Calculated properties

Crystal & Space group & System & Method & Remark & Result \\
\hline
trigonal BaMg$_2$P$_2$ & P$\bar{3}$m1 & Ba self-interstitial (Ba$_{\mathrm{i}}$) & DFT-HSE06 & further charges may be stable & (2+/+) defect level above the top of the valence band 1.68 eV; (2+/+) defect level below the bottom of the conduction band 0.11 eV; (+/0) defect level above the top of the valence band 1.76 eV; (+/0) defect level below the bottom of the conduction band 0.03 eV \\
trigonal Ba$_2$SrO$_3$ & P$\bar{3}$m1 & - & DFT-r2SCAN & - & root-mean-square displacement of barium along the c axis at 298 K 0.094 Å; root-mean-square displacement of barium perpendicular to the c axis at 298 K 0.091 Å; root-mean-square displacement of strontium along the c axis at 298 K 0.084 Å; root-mean-square displacement of strontium perpendicular to the c axis at 298 K 0.090 Å; root-mean-square displacement of oxygen along the c axis at 298 K 0.106 Å; root-mean-square displacement of oxygen perpendicular to the c axis at 298 K 0.106 Å \\
tetragonal perovskite potassium chromium trifluoride & - & - & r²SCAN+U shifted to the HSE06 gap & - & direct absorption edge (α = 1 μm⁻¹) 3.53 eV; theoretical absorption edge offset above E$_g$ 0.03 eV; direct absorption edge (α = 10 μm⁻¹) 3.62 eV; optical absorption coefficient for vertical transitions at a wavelength of 589 nm 0.00 per μm; photovoltaic efficiency limit of a 0.5 μm film from direct optical transitions 1.1 % \\
hexagonal Ti$_6$RhAs$_2$ & P$\bar{6}$2m & - & DFT-r2SCAN & - & wavelength of the dip in reflectivity 430 nm; dip reflectivity R$_{dip}$ 49 % \\
tetragonal Sr$_2$Cu$_3$AuAl$_4$ & P$\bar{4}$m2 & - & DFT-r2SCAN & - & theoretical electronic band gap 0.00 eV \\
cubic rubidium hexabromostannate & - & - & vdW-DF2 & - & ΔH$_f$ -1.24 eV/atom \\
monoclinic CuCr(NH$_3$)$_4$O$_4$ & C2/c & - & r²SCAN+U+rVV10 & - & mean Bader effective charge Q$_B$ of Cu 1.14 e; mean Bader effective charge Q$_B$ of Cr 2.18 e; mean Bader effective charge Q$_B$ of O -0.97 e; mean Bader effective charge Q$_B$ of N -1.18 e; mean Bader effective charge Q$_B$ of H 0.44 e \\
KYGeS4 & P21 & - & r²SCAN+rVV10 & - & highest phonon frequency ω$_{max}$ 448 cm⁻¹; highest LO phonon frequency at Γ 448 cm⁻¹; average phonon frequency 200 cm⁻¹; Debye temperature from the mean lattice vibrational frequency 383 K; widest phononic band gap 79 cm⁻¹; zero-point energy (ZPE) 37.1 meV atom⁻¹ \\
tetragonal Y$_2$CoN$_2$ & I4/mmm & (110) face & DFT-PBEsol & - & E$_{surf}$ 1.22 J m⁻² \\
triclinic Ag$_8$Zn$_3$CoSc$_4$F$_{28}$ & P$\bar{1}$ & - & DFT-HSE06 & - & theoretical electronic band gap 3.19 eV \\
hexagonal K$_3$Nb$_3$O$_6$(BO$_3$)$_2$ & P$\bar{6}$2m & - & DFT-HSE06 & - & theoretical electronic band gap 3.47 eV \\
tetragonal ordered SnTe$_{0.2}$Se$_{0.8}$ & I4 & - & r²SCAN+rVV10 shifted to the HSE06 gap & - & refractive index at 589 nm (E ⊥ c) 5.36; RI at 589 nm (along c) 4.36 \\
hexagonal Y$_3$Mg$_3$RhCuAl & P$\bar{6}$ & - & DFT-r2SCAN & - & elastic shear modulus 27.4 GPa; elastic modulus (E) 72.1 GPa; transverse contraction ratio 0.31; ρ$_{calc}$ 4.47 g/cm^3; bulk modulus −V(∂P/∂V) 64.1 GPa; Ranganathan–Ostoja-Starzewski anisotropy index 1.2 \\
PrMg2Ni9 & R-3m & - & DFT-r2SCAN & - & product of resistivity and electron mean free path along the least favourable axis 17.7 ×10⁻¹⁶ Ω m²; current spin polarisation P 19 % \\
Ba3Ho2OsO9 & P-3m1 & - & DFT-r2SCAN & - & ΔH$_f$ -2.94 eV/atom \\
Nb(110) on ZrO$_2$(111) (baddeleyite structure) & - & - & r²SCAN+rVV10 & this method failed a lab check: a work of adhesion's change between two substrates & work of interfacial separation per unit area 2.17 J m⁻²; work of adhesion (capped at twice the metal surface energy) 2.17 J m⁻²; contact angle θ 97.1 deg \\
Al3Sc(111) on TiSi2(010) (C49 structure) & - & - & r²SCAN+rVV10 & - & work of interfacial separation per unit area 2.47 J m⁻²; work of adhesion (capped at twice the metal surface energy) 2.47 J m⁻²; contact angle θ 50 deg; interfacial separation 1.52 Å \\
Fe2VAl & Fm-3m & - & DFT-PBEsol & - & net spin moment 0.00 μB per atom \\
ScAl2GaO6 & R3 & Sn substituting for Al (site 2 of 2), 1 in 8 & DFT-HSE06 & - & theoretical width of the largest electronic gap close to E$_F$ 3.589 eV; theoretical energy gap between occupied and unoccupied states 0.949 eV; total magnetic moment per cell 0.988 μB; highest spin magnetic moment among all atomic sites 0.358 μB \\
orthorhombic Rb$_5$VO$_4$F$_2$ & Amm2 & - & DFT-r2SCAN & - & energy offset between the first and second valence bands 0.01 eV \\
orthorhombic V$_{12}$Fe$_3$Ni & Pmmm & - & DFT-r2SCAN & - & d ln μ/d ln V of the magnetic moment μ 8.51; bulk modulus −V(∂P/∂V) 175 GPa \\
orthorhombic strontium titanate & Imma & Ti monovacancy (V$_{\mathrm{Ti}}$) & r²SCAN with HSE06 band edges & further charges may be stable; By its imaginary polar vibration the perfect crystal would distort at 0 K, and these numbers are for the undistorted form & (2+/+) defect level above the top of the valence band 0.90 eV; (2+/+) defect level below the bottom of the conduction band 2.49 eV; (+/4-) defect level above the top of the valence band 1.07 eV; (+/4-) defect level below the bottom of the conduction band 2.31 eV \\
Li4SeO5 & C2/c & F on O's site, site 8f at 0.18 0.33 0.66, in the growth that favours it most & r²SCAN with HSE06 band edges & - & formation energy ΔE$_f$ with the Fermi level at the center of the bandgap 0.96 eV \\
rhombohedral bismuth ferrite & R$\bar{3}$c & - & DFT-HSE06 & - & theoretical lowest direct bandgap 2.68 eV; theoretical E$_{gap}$ with SO coupling 2.47 eV \\